Calculated properties

Crystal  Space group  Case  Theory  Remark  Result
La2Cu2In3  C2/m  -  r²SCAN  -  In 5s PDOS per atom integrated over occupied states 1.1; band center ε_5s − EF of occupied In states -5.76 eV; In 5p PDOS per atom integrated over occupied states 2.2; band center ε_5p − EF of occupied In states -2.58 eV
SrIn2SnO6  R-3  -0.5% biaxial strain in the (0001) plane  r²SCAN  -  theoretical bandgap 2.9 eV
Al2Zn2Sr3  Pbcm  -  r²SCAN  -  Zn-site Vzz 5.40 ×10²¹ V/m²; ηQ(Zn) 0.31; magnitude of the Zn quadrupole coupling constant 15.9 MHz; maximum zinc nuclear quadrupole resonance (NQR) frequency 4.70 MHz
C4H9CdCl3N2O  P21/c  -  r²SCAN+rVV10  -  Cd-site Vzz 2.25 ×10²¹ V/m²; ηQ(Cd) 0.75; O-site Vzz -12.9 ×10²¹ V/m²; ηQ(O) 0.82; magnitude of the O quadrupole coupling constant 8.00 MHz; maximum oxygen nuclear quadrupole resonance (NQR) frequency 2.18 MHz
Ni3Sc2Ge  R-3m  -  r²SCAN  -  free-carrier plasma energy without interband screening 4.39 eV; smallest eigenvalue of the unscreened plasma frequency tensor 3.60 eV; lowest volume plasmon energy Ep 15.66 eV; −Re(ε)/Im(ε) at a wavelength of 633 nm 0.22; absorptance averaged over the solar spectrum in the opaque limit 39 %; luminous transmittance of a 10 nm thick film 30 %
Am  I4/mmm  -  WC  -  average DOS within approximately ±0.4 eV of the Fermi level 1.797 states/eV per atom; maximum site-projected spin moment 5.912 Bohr magnetons
Ag2TlCsCl4  I222  -  r²SCAN shifted to the HSE06 gap+SOC  -  n∞ 1.90; ion-clamped dielectric constant 3.62; index of refraction at 589 nm 1.96; long-wavelength birefringence 0.060; birefringence at a wavelength of 589 nm 0.060; Abbe number 22
Ga3Ru2Co  P4/mmm  -  r²SCAN+SOC  -  orbital magnetic moment of cobalt with spins along c 0.047 Bohr magnetons; orbital magnetic moment of ruthenium with spins along c 0.002 Bohr magnetons
CuCaP2O7  P21/c  -  GGA-PBE  in its own antiferromagnetic order  magnetic moment 0.0 μ_B/atom
Zn2TiO4 (zinc orthotitanate)  Imma  -  r²SCAN+SOC  -  σ/τ at zero doping and T = 900 K 5.9e-05 ×10¹⁸ per Ω m s
Ga5PdBa2  Cmcm  -  r²SCAN  -  interband contribution to ε2 at 0.5 eV 77; interband contribution to ε2 at 0.75 eV 52; interband contribution to ε2 at 1 eV 42; interband contribution to ε2 at 1.25 eV 32; interband contribution to ε2 at 1.5 eV 24; interband contribution to ε2 at 2 eV 19
CrSc3Na4O8  R-3m  -  r²SCAN+U  -  ⟨μ_spin(Cr)⟩ including induced moments 3 Bohr magnetons